formula & space group & theory & remark & result \\
\hline
ordered AgIn0.5Ga0.5O2 & #187 & r2SCAN+D3(BJ) & - & conventional cell volume (16 atoms) 210.9 Å³ \\
CdZn2SeTe2 & #3 & DFT-r2SCAN & - & unit cell volume 154.8 Å³; number of formula units Z 1 \\
Sc2AuAl3 & #25 & MACE-MPA-0 (machine-learned potential) & - & volume of the unit cell (Z = 1) 111.7 Å³ \\
CuFeV4O12 & C2 & r2SCAN+U & - & unit cell volume (Z = 2) 478.1 Å³ \\
MnRuSe2 & #115 & DFT (LDA) & - & unit cell volume (Z = 1) 75.21 Å³ \\
LuAgO2 & #194 & MACE-MPA-0 (machine-learned potential) & - & volume of the unit cell 126.7 Å³; number of formula units Z 2 \\
Nb2CoIr & Pmn21 & PET-MAD-S 1.6 (machine-learned potential) & doubtful: it relaxed to a cell whose proportions differ from the given one's by over 8% & unit cell volume 125.2 Å³; number of atoms in the cell 8 \\
Ac3PbC & Pm-3m & r2SCAN+rVV10 & - & volume of the conventional unit cell (Z = 1) 161.8 Å³ \\